DFT results

Calculations on CsCl-type silver bromide with PBE yield a unit-cell volume (Z = 1) of 46.31 Å³ and a volume per atom of 23.16 Å³. Calculations on rhombohedral BiVCl$_6$ in R$\bar{3}$ with SevenNet-0 (machine-learned potential) yield a unit-cell volume (hexagonal axes) of 646.8 Å³, a number of atoms in the cell of 24 and a volume per atom of 26.95 Å³. Calculations on V2AuCu in P4/mmm with r2SCAN+SOC yield a unit-cell volume of 54.93 Å³, a number of atoms in the cell of 4 and a volume per atom of 13.73 Å³. Calculations on hexagonal TiAu$_5$ in P$\bar{6}$2m with PBEsol yield a unit-cell volume of 100.0 Å³ and a number of atoms in the cell of 6. With SevenNet-l3i5 (machine-learned potential), we obtain for tetragonal Ti$_2$TaNbNi$_2$Si$_{10}$ in I4/mmm a unit-cell volume of 467.1 Å³ and a number of formula units Z of 2. With MACE-MPA-0 (machine-learned potential), we obtain for orthorhombic InS (indium monosulfide) in Pnnm a unit-cell volume (8 atoms) of 199.4 Å³. Calculations on tetragonal Sr$_2$CaSnO in P4/mmm with r2SCAN yield a unit-cell volume of 128.4 Å³, a number of atoms in the cell of 5 and a volume per atom of 25.67 Å³. Calculations on rhombohedral LiLuSi$_2$O$_6$ in R$\bar{3}$ with r2SCAN+D3(BJ)-ATM yield a unit-cell volume (hexagonal axes) of 307.5 Å³ and a number of formula units Z of 3. Calculations on tetragonal ordered CdSe$_{0.25}$Te$_{0.75}$ in P4/mmm with r2SCAN yield a unit-cell volume of 216.4 Å³ and a number of atoms in the cell of 8. With MACE-MPA-0 (machine-learned potential), we obtain for orthorhombic Co$_{10}$Ni$_3$Pt$_3$ in Imm2 a unit-cell volume (Z = 2) of 383.9 Å³ and a volume per atom of 12.00 Å³. With r2SCAN, we obtain for monoclinic C$_{14}$H$_{14}$I$_6$Sn in Cc a unit-cell volume of 2440 Å³ and a number of formula units Z of 4. Calculations on BaSrDyTaO6 in F-43m with SevenNet-0 (machine-learned potential) yield a unit-cell volume (Z = 4) of 610.0 Å³ and a volume per atom of 15.25 Å³. Calculations on tetragonal ordered KLiSe$_{0.5}$Te$_{0.5}$ in P4mm with SevenNet-0 (machine-learned potential) yield a unit-cell volume (6 atoms) of 165.9 Å³. Calculations on monoclinic TiPtS$_2$Se$_2$ in Pm with SevenNet-l3i5+D3(BJ) (machine-learned potential) yield a unit-cell volume of 115.9 Å³ and a number of formula units Z of 1. With r2SCAN+rVV10, we obtain for cubic Ag$_2$Mg$_3$Te$_4$ in P$\bar{4}$3m a unit-cell volume of 275.7 Å³ and a number of atoms in the cell of 9. With PET-OMat-S (machine-learned potential), we obtain for IrCoGeSi in P21 a unit-cell volume of 106.7 Å³ and a number of formula units Z of 2. Calculations on trigonal KCaBiI$_6$ in P312 with LDA yield a unit-cell volume (9 atoms) of 376.4 Å³. With PBE, we obtain for orthorhombic Ta$_2$O$_5$ (tantalum pentoxide) in Pbam a unit-cell volume (Z = 2) of 251.1 Å³. With LDA, we obtain for trigonal SnSi$_4$C$_3$Ge$_2$ in P3m1 a unit-cell volume of 141.7 Å³ and a number of formula units Z of 1. Calculations on orthorhombic Na$_4$MgWO$_6$ in Fdd2 with r2SCAN+rVV10 yield a unit-cell volume of 1058 Å³ and a number of atoms in the cell of 96. With PBEsol, we obtain for tetragonal LaRh$_2$Ge$_2$ in I4/mmm a unit-cell volume (10 atoms) of 181.9 Å³. With HSE06, we obtain for monoclinic Ba$_2$Cu$_2$ThSe$_5$ in C2/m a unit-cell volume of 540.0 Å³ and a number of formula units Z of 2. Calculations on tetragonal CaSnZnO$_3$ in P4mm with rev-vdW-DF2 yield a unit-cell volume (Z = 2) of 187.3 Å³. Calculations on TaPt6Zn in P4/mmm with PBEsol yield a unit-cell volume (Z = 1) of 119.6 Å³.